- NSe (space group C2/c): rev-vdW-DF2 unit cell volume (32 atoms) 594.4 Å³
- ordered AlTe₀.₅S₂.₅ (space group P1): r2SCAN+rVV10 volume of the unit cell 770.2 Å³, number of atoms in the cell 32